DFT results

| crystal | space group | method | remark | net moment [μB/formula unit] |
|---|---|---|---|---|
| Ce2OsPt3Si4 | P-4m2 | DFT (r2SCAN) | - | 0.00 |
| SnGaInCdP4 | I-4 | HSE06+D3 | - | 0.00 |
| Ti2Ce2O5S2 | I4/mmm | DFT (r2SCAN) | - | 1.85 |
| Co4Ir3 | Imm2 | DFT (PBEsol) | not the ground state | 5.08 |
| Pt2V2S6TeSe | P1 | DFT (r2SCAN) | another spin order may be lower | 1.99 |
| Cu4Sc2As5 | I4/mmm | r2SCAN+rVV10 | - | 0.00 |
| VAg2RbSe3S | P1 | DFT (r2SCAN) | - | 0.00 |
| Pt2SeS | P-4 | hybrid DFT (HSE06) | - | 0.00 |